Calculated properties

Al3Zn2Ag2 (P21/c, No. 14) by DFT-r2SCAN -> density of states at the Fermi energy 0.30 per eV per atom
Bi3Ba4TlO12 (C2/m, No. 12) by DFT-r2SCAN -> density of states at the Fermi energy 0.082 per eV per atom